Simulation summary

Formula; Space group; Case; Method; Result
Dy2Pt3Si5(101) surface; Ibam; -; RPBE; E_ads(C) from RPBE 2.26 eV
Ni3Pt2Ga10; R-3m; (0001) surface; RPBE; "E_ads(C) from RPBE 4.13 eV; CH3 adsorption energy using the revised PBE functional of Hammer, Hansen and Nørskov 0.76 eV; difference in adsorption energy (C minus CH3) calculated with the RPBE functional 3.37 eV"
CaCu2In(001) surface; Pmma; -; RPBE; E_ads(C) from RPBE 3.61 eV